Calculated properties

crystal  symmetry  functional  remark  result
Ge1 Hf4 Si3 Ti2  #38  SCAN+rVV10  -  unit-cell volume 339.7 Å³; number of formula units Z 2; volume per atom 16.99 Å³
Pt2Cu2Zn  R-3m  r²SCAN  -  unit cell volume (hexagonal axes, Z = 3) 204.1 Å³
Ti1 Zn5  #71  r²SCAN  -  unit cell volume 178.3 Å³; number of atoms in the cell 12; volume per atom 14.86 Å³
ZrSn2Se6  C2/m  r2SCAN+D3(BJ)  -  volume of the conventional unit cell 473.9 Å³; number of atoms in the cell 18
As5 Na2 S9 Tl1  #1  r2SCAN+rVV10  -  unit cell volume (17 atoms) 414.5 Å³; volume per atom 24.38 Å³
Si4GeSn3  R3m  PET-MAD-S 1.6 (machine-learned potential)  -  unit-cell volume (hexagonal axes) 614.1 Å³; number of formula units Z 3
Fe2 Ga1 Mn1  #225  MACE-MPA-0 (machine-learned potential)  not the ground state  cell volume V (Z = 4) 190.8 Å³; volume per atom 11.92 Å³
Ca3MgIn  Cmcm  GGA-PBEsol  -  unit-cell volume 613.5 Å³; number of atoms in the cell 20; volume per atom 30.67 Å³
Hf1 Li2 N2  #164  GGA-PBEsol  -  volume of the conventional unit cell 48.77 Å³; number of formula units Z 1
Ir1 Ni1  #123  optB86b-vdW  -  unit cell volume (2 atoms) 25.11 Å³
Ga1 Ni3 Te2  #194  r2SCAN+rVV10  -  unit cell volume (12 atoms) 216.6 Å³
In1 O4 W1  #47  GGA-PBEsol  -  unit cell volume 146.6 Å³; number of atoms in the cell 12; volume per atom 12.21 Å³
Sr2Mg2SiGe  P4mm  SCAN  -  unit cell volume 154.9 Å³; number of atoms in the cell 6
double perovskite Ba₂LuSbO₆  -  LDA  -  conventional cell volume (40 atoms) 562.5 Å³
As1 Cl6 Cs1 Tl2  #148  r2SCAN+rVV10  -  cell volume (hexagonal axes, 30 atoms) 980.7 Å³
Hg2 Mg1 Te3  #164  mBEEF  -  unit cell volume (Z = 1) 163.5 Å³
BaCu2ZrS4  P2221  r2SCAN+rVV10  -  cell volume V (16 atoms) 397.4 Å³
Au6 Bi3 Sb1 Sn2  #38  PET-MAD-S 1.6 (machine-learned potential)  -  unit-cell volume 586.1 Å³; number of formula units Z 2
V2FeAu  P4/mmm  GGA-PBEsol  -  conventional cell volume 53.51 Å³; number of atoms in the cell 4
Cr2 O3  #167  GGA-PBE  not the ground state  unit cell volume (hexagonal axes) 297.2 Å³; number of atoms in the cell 30
Nb1 Se16 Ta2 V1  #97  GGA-PBEsol  -  cell volume V 866.4 Å³; number of formula units Z 2
Pb7 Sn2  #162  GGA-PBEsol  -  unit-cell volume (9 atoms) 261.7 Å³
Fe2 Ni1 Pt1  #160  MACE-MPA-0 (machine-learned potential)  -  unit cell volume (hexagonal axes, 12 atoms) 156.3 Å³; volume per atom 13.03 Å³
Al6 Rh1 Sr1  #123  WC  -  cell volume (Z = 1) 156.6 Å³
In4Te2SeS  P3m1  PBE+D3(BJ)  -  cell volume V (8 atoms) 248.9 Å³; volume per atom 31.11 Å³
Hf2Nb2Mo2C5  Cm  PET-MAD-S 1.6 (machine-learned potential)  -  unit cell volume (Z = 2) 269.6 Å³
Ag1 C1 La2 Ru1  #123  r²SCAN  -  cell volume V 111.9 Å³; number of formula units Z 1; volume per atom 22.38 Å³
Al1 Cu2 Ga1 Te4  #82  HSE  -  unit-cell volume 442.7 Å³; number of formula units Z 2; volume per atom 27.67 Å³
zincblende HgS  -  GGA-PBE  -  cell volume V (8 atoms) 216.4 Å³
Ge3 Ta5  #140  r²SCAN  -  cell volume (32 atoms) 529.6 Å³
Ga2AlPAs2  Imm2  SevenNet-0 (machine-learned potential)  -  cell volume V 271.8 Å³; number of formula units Z 2; volume per atom 22.65 Å³
As4 Be2 Ge1 Sn1  #82  HSE  -  unit-cell volume 334.6 Å³; number of atoms in the cell 16